Calculated properties

formula  space group  functional  Ga 4p PDOS per atom integrated over occupied states  centre of gravity of the occupied Ga 4p states with respect to the Fermi energy [eV]
Ga$_{2}$Rh$_{3}$Ti  P4/mmm, No. 123  r²SCAN  2.1  -4.54